First-principles data

1. Na3CrO4(100) surface (space group I-42m, No. 121), 10.0 Å film: HSE06 E_vac − E_VBM 4.61 eV
2. ilmenite-type CuVO3(10-11) surface (space group R-3, No. 148), O-terminated, with Cu beneath, from the bulk band edges: HSE06 E_vac − E_VBM 6.08 eV